r2SCAN with independent particles and HSE06's gap, at 589 nm predicts that AgAs₃O₁₂Ti₂ (space group R3̄c) has a birefringence at 589 nm, if that lies below the direct gap of 0.047 and a refractive index at 589 nm, if that lies below the direct gap of 1.94.